HSE06 run on wurtzite GaN [P63mc], N on Ga's site finished: charge-state transition level (+/2+) referenced to the VBM = 0.80 eV, charge-state transition level (+/2+) under the CBM = 2.39 eV, charge-state transition level (0/+) referenced to the VBM = 2.03 eV, charge-state transition level (0/+) under the CBM = 1.17 eV
HSE06 run on Co2Ag2Cu3 [I4mm] finished: total magnetic moment per atom = 0.63 μB/atom
r2SCAN+rVV10 run on Rb2NbI2Cl4 [Fmmm] finished: number of electrons in occupied 4p states per Rb atom = 6.0, occupied Rb 4p band center relative to the valence band maximum = -10.92 eV, number of electrons in occupied 4d states per Nb atom = 3.6, number of electrons in occupied 5p states per I atom = 5.4, occupied I 5p band center relative to the valence band maximum = -2.25 eV, number of electrons in occupied 3p states per Cl atom = 5.5
r2SCAN run on NaLiSiF6 [P312] finished: root-mean-square displacement of Na along one axis at 298 K = 0.119 angstrom, root-mean-square displacement of Li along one axis at 298 K = 0.130 angstrom, root-mean-square displacement of Si along one axis at 298 K = 0.094 angstrom, root-mean-square displacement of F along one axis at 298 K = 0.119 angstrom